r2SCAN+rVV10 gives Sr$_{3}$CuP$_{2}$ [P3m1] a V/N of 30.6 Å³/atom. r2SCAN meta-GGA gives Fe$_{3}$Al$_{2}$Si$_{3}$ [P$\bar{1}$] a magnetic moment per atom of 0.00 μB per atom. r2SCAN meta-GGA gives Zr3Mn2Pd [P4/mmm] an electric field gradient V$_{zz}$ at Mn of -0.55 ×10²¹ V/m², an EFG asymmetry parameter η at the Mn site of 0.00, a magnitude of the Mn quadrupole coupling constant of 4.35 MHz, a highest Mn NQR frequency of 1.31 MHz, an electric field gradient V$_{zz}$ at Pd of -3.49 ×10²¹ V/m² and an EFG asymmetry parameter η at the Pd site of 0.00. r2SCAN+rVV10 and r2SCAN predicts that Sc$_{2}$Te$_{3}$ [P2$_{1}$/m] has an α$_{e}$ of 0.731, an e⁻ polaron binding energy of 21 meV, an electron polaron effective mass of 0.78 m_e, a hole Fröhlich parameter α$_{h}$ of 0.450, a hole polaron stabilization energy of 13 meV and a polaronic hole mass of 0.29 m_e. r2SCAN+rVV10 gives orthorhombic SrPbO$_{3}$ [Pnma] a shear modulus μ of 58 GPa and a Young's modulus (Y) of 151 GPa. r2SCAN meta-GGA gives LaNi2Ge2 [I4/mmm] a phonon cut-off frequency ν$_{max}$ of 237 cm⁻¹. r2SCAN meta-GGA gives KEu(CO3)2 [C2/c] a distance to the convex hull of 0.0 meV per atom, a cohesive energy E$_{c}$ of 5.67 eV atom⁻¹ and a mass density of 3.83 g/cm³. r2SCAN meta-GGA gives the (101) facet of Si$_{2}$BAs [I$\bar{4}$2d] (Si-terminated, with As beneath, from the bulk band edges) a surface EA of 4.49 eV.